formula	space group	functional	direct optical absorption onset E_onset at 1 μm⁻¹ [eV]	calculated E_onset − E_g [eV]	direct optical absorption onset E_onset at 10 μm⁻¹ [eV]	direct absorption coefficient at 589 nm [per μm]	maximum theoretical PV efficiency for a 0.5-micrometer-thick absorber (direct absorption only) [%]
C5H10Ag2N4S2	#13	r2SCAN+rVV10 shifted to the HSE06 gap	4.74	0.25	4.94	0.00	0.0
C11H12N2O4S	#2	r2SCAN+rVV10 shifted to the HSE06 gap	3.90	0.07	4.13	0.00	0.1